First-principles data

1. Sr₂W₃O₁₀ (C2/m, No. 12): r²SCANh total magnetic moment 0.00 μB per formula unit
2. Li2AuSb (P63/mmc): r²SCAN+rVV10 total spin moment 0.00 μB/formula unit
3. Fe2VO4 (Imma): r²SCAN+U magnetic moment 7.0 μB/formula unit
4. Fe3Pt4Cu (P4/mmm): GGA-PBEsol total magnetic moment per formula unit 9.74 μB